At the PBEsol+DMFT level, SSe₅Sn₂V (P3m1) (in the unit cell of TaSn₂SSe₅) shows an electronic specific heat coefficient Cel/T of 44.865 mJ/(mol K²).
According to r2SCAN, S₃Se₂Y₆Zn (C2/m) has a convex hull distance ΔE_hull of 10 meV/atom, a cohesive energy of the solid of 5.23 eV per atom, a Fermi-level density of states of 0.34 per eV per atom, a bare Sommerfeld coefficient of 9.7 mJ/(mol K²) and a ρ_calc of 5.18 g cm⁻³.
According to r2SCAN, CuGa₂ with Pd substituted for 1 of the 7 Cu atoms has a volume change relative to the constituent elements of -8.40 %, a formation energy (E_form) of -0.1326 eV/atom and an energy above competing phases of 0.0007 eV/atom.
At the r2SCAN level, CrIn₂Zr₆ (P6̄2m) shows a convex hull distance ΔE_hull of 84 meV/atom, a cohesive energy of the solid of 4.89 eV per atom, a Fermi-level density of states of 0.84 per eV per atom, a bare Sommerfeld coefficient of 17.73 mJ/(mol K²) and a ρ_calc of 6.86 g cm⁻³.
According to r2SCAN, Eu2FeH6 (Fm-3m) has a 50 K vibrational entropy of 18.0 J/(mol K), a 100 K vibrational entropy of 49.5 J/(mol K), a 200 K vibrational entropy of 97.2 J/(mol K), a 298 K vibrational entropy of 133.2 J/(mol K), a 600 K vibrational entropy of 227.7 J/(mol K) and a 1000 K vibrational entropy of 320.4 J/(mol K).
At the PBEsol+DMFT level, 1T-Se₂Ti (under +1.5% shear between [11̄00] and [0001]) shows an electronic specific heat coefficient Cel/T of 1.710 mJ/(mol K²).
At the PBEsol+DMFT level, CoFeSiV (F4̄3m) shows an electronic specific heat coefficient Cel/T of 42.92 mJ/(mol K²).
According to r2SCAN, Ni₆P₄Y (P6̄m2) has a convex hull distance ΔE_hull of 72 meV/atom, a cohesive energy of the solid of 4.86 eV per atom, a Fermi-level density of states of 0.37 per eV per atom, a bare Sommerfeld coefficient of 9.5 mJ/(mol K²) and a ρ_calc of 6.99 g cm⁻³.
According to PBEsol+DMFT, Hf₅Mo (Cmmm) has an electronic specific heat coefficient Cel/T of 15.174 mJ/(mol K²).
At the r2SCAN level, pyrite-type O₂Si shows a min. optical phonon freq. at Γ (imag. as negative) of 345.9 cm-1, a linear CTE α_avg (300 K) of 4.463 ppm/K, a Gruneisen gamma at 300 K of 1.473, a heat capacity Cp at 300 K of 42.39 J/(mol K) and an absolute entropy at 298.15 K of 24.129 J/(mol K). Experimentally, O2Si (amorphous) has a linear thermal expansion coefficient of 0.5 10⁻⁶/K (298 K) and a heat capacity of 45.3 J/(mol K) (298 K). Experimentally, O2Si (phase not stated) has a standard entropy of 41.5 J/(mol K) (298 K). Experimentally, O2Si (quartz, P3121) has a Grüneisen parameter of 0.653 (from expansion, bulk sound velocity and Cp at atmospheric pressure).
At the a learned potential, harmonic, at constant volume, without any electrons' part, on a structure that the potential relaxed and DFT didn't level, Ba2Gd2Cu2Ti2O11 (Pmc21) shows a harmonic heat capacity at 298 K by a learned potential of 380 J/(mol K).
At the PBEsol+DMFT level, NbRu₂Zr (Fm3̄m) shows an electronic specific heat coefficient Cel/T of 9.700 mJ/(mol K²).
At the r2SCAN level, Pd₃Se₈ (R3̄) shows a convex hull distance ΔE_hull of 32 meV/atom, a cohesive energy of the solid of 3.19 eV per atom, a Fermi-level density of states of 0.58 per eV per atom, a bare Sommerfeld coefficient of 15.2 mJ/(mol K²) and a ρ_calc of 6.67 g cm⁻³.
According to r2SCAN, As₄HfNi₃PdTiZr (Pm) has a convex hull distance ΔE_hull of 29 meV/atom, a cohesive energy of the solid of 5.01 eV per atom, a Fermi-level density of states of 0.15 per eV per atom, a bare Sommerfeld coefficient of 3.7 mJ/(mol K²), a ρ_calc of 8.54 g cm⁻³ and an E_form (SOC) of -0.804 eV per atom.
According to r2SCAN, Li₄O₇P₂ (P1̄) has a heat capacity Cv at 50 K of 22 J/(mol K), a heat capacity Cv at 100 K of 68 J/(mol K), a heat capacity Cv at 200 K of 153 J/(mol K), a heat capacity Cv at 298 K of 208 J/(mol K), a heat capacity Cv at 600 K of 280 J/(mol K) and a heat capacity Cv at 1000 K of 306 J/(mol K).
According to PBEsol+DMFT, CHfSiTi (Pm) has an electronic specific heat coefficient Cel/T of 3.364 mJ/(mol K²).
According to r2SCAN, PdAu (P2/m) has a convex hull distance ΔE_hull of 24 meV/atom, a cohesive energy of the solid of 3.85 eV per atom, a Fermi-level density of states of 0.60 per eV per atom, a bare Sommerfeld coefficient of 2.84 mJ/(mol K²), a ρ_calc of 15.54 g cm⁻³ and an E_form (SOC) of -0.097 eV per atom.
According to r2SCAN, Co₂Mg₂Sc₅ (Cmce) has a convex hull distance ΔE_hull of 129 meV/atom, a cohesive energy of the solid of 3.74 eV per atom, a Fermi-level density of states of 0.76 per eV per atom, a bare Sommerfeld coefficient of 16.02 mJ/(mol K²) and a ρ_calc of 3.45 g cm⁻³.
At the r²SCAN, harmonic level, Ba₃O₆Te (P2₁/c) shows a ratio of the frequencies just above and just below the lowest phonon gap in r2SCAN (1 for a gapless spectrum) of 1.07, a zero-point energy EZP from r2SCAN phonons of 53.1 meV/atom and a phonon entropy at 298 K calculated with r2SCAN of 269 J/(mol K).
At the r²SCAN+U+rVV10 level, Cl₆FeFr₂ (Fm3̄m) shows a convex hull distance ΔE_hull of 73 meV/atom, a Fermi-level density of states of 0.58 per eV per atom, a bare Sommerfeld coefficient of 12.33 mJ/(mol K²), a ρ_calc of 4.43 g cm⁻³ and an E_form (SOC) of -1.492 eV per atom.
According to r²SCAN+rVV10, amorphous Si54N46 at 2.782 g/cm³ (remark: a learned potential made the glass) has a vibrational entropy at 300 K of 1.44 k_B per atom and a ZPE of 97.9 meV/atom.
According to PBEsol+DMFT, CoCr₂Ge (P4/mmm) has an electronic specific heat coefficient Cel/T of 12.784 mJ/(mol K²).
At the r2SCAN level, B₂CuRh₅Sc₂ (P4/mbm) shows a convex hull distance ΔE_hull of 0.0 meV/atom, a cohesive energy of the solid of 5.93 eV per atom, a Fermi-level density of states of 0.50 per eV per atom, a bare Sommerfeld coefficient of 11.9 mJ/(mol K²) and a ρ_calc of 8.84 g cm⁻³.
At the PBEsol+DMFT level, Al₂FeSi (P6₃/mmc) shows an electronic specific heat coefficient Cel/T of 3.696 mJ/(mol K²).